WSTe (space group Pmma) by rVV10 => volume of the unit cell (Z = 4) 271.3 Å³
Zn₂SnSiAs₂P₂ (space group P1) by HSE06 => conventional cell volume 177.3 Å³, number of atoms in the cell 8
Rb₂HOBr (space group P2₁/m) by PET-MAD-S 1.6+D3(BJ) (machine-learned potential) => volume of the unit cell 255.4 Å³, number of formula units Z 2, volume per atom 25.54 Å³
Au₆Pd (space group P4/mmm) by r2SCAN => unit cell volume (7 atoms) 129.1 Å³
FeAg₃F₇ (space group Cmmm) by r2SCAN => volume of the unit cell (Z = 2) 308.3 Å³, volume per atom 14.01 Å³
Nb₄W₅ (space group C2/m) by PET-OMat-S (machine-learned potential) => unit cell volume 306.3 Å³, number of atoms in the cell 18
Al₄AsPSb₂ (space group C2) by SevenNet-0 (machine-learned potential) => unit cell volume 409.1 Å³, number of atoms in the cell 16
Tl4As3Bi (space group P-43m) by HSE06 => volume of the conventional unit cell (Z = 1) 263.5 Å³
AuBe₂ (space group P6̄2m) by r2SCAN => conventional cell volume (Z = 3) 101.2 Å³
ordered HgS₀.₂₅Se₀.₇₅ (space group P3m1) by PBEsol => cell volume V 225.6 Å³, number of atoms in the cell 8
K₂BaMnRu₂O₉ (space group R3̄m) by r2SCAN+U => unit cell volume (hexagonal axes) 609.8 Å³, number of formula units Z 3
trigonal trimagnesium dibismuthide by revPBE+D3 => cell volume (Z = 1) 132.7 Å³, volume per atom 26.53 Å³
Zn₃InAlS₆ (space group R3) by optB88-vdW => conventional cell volume (hexagonal axes, Z = 3) 728.9 Å³
Sr4SnN4 (space group P-1) by r2SCAN => conventional cell volume (18 atoms) 347.9 Å³, volume per atom 19.33 Å³
GeSi₃O₈ (space group Pmmm) by SevenNet-0 (machine-learned potential) => unit cell volume 101.4 Å³, number of formula units Z 1
La₅Pb₃ (space group P6₃/mcm) by PBE => volume of the unit cell (16 atoms) 568.9 Å³
CaLaIr₃Rh (space group R3̄m) by SG4 => volume of the conventional unit cell (hexagonal axes) 648.2 Å³, number of atoms in the cell 36, volume per atom 18.01 Å³
LiRh₂Al (space group Fm3̄m) by r2SCAN => cell volume V 202.4 Å³, number of formula units Z 4
Ta₈V (space group I4/mmm) by PBEsol => conventional cell volume (Z = 2) 308.8 Å³, volume per atom 17.15 Å³
AlBNSb (space group Pmm2) by PBEsol => cell volume 57.40 Å³, number of atoms in the cell 4
rhombohedral lithium metaniobate (space group R3c) by r2SCAN => unit cell volume (hexagonal axes) 317.1 Å³, number of atoms in the cell 30, volume per atom 10.57 Å³
Ti4ZrTe10 (space group P-3m1) by rev-vdW-DF2 => cell volume 406.0 Å³, number of atoms in the cell 15
Bi2Te3 (space group C2/m) by rev-vdW-DF2 (remark: doubtful: it relaxed to a cell whose proportions differ from the given one's by over 8%) => cell volume V 357.1 Å³, number of formula units Z 2
PbMoO₃Se (space group Amm2) by PBEsol => unit cell volume 217.3 Å³, number of formula units Z 2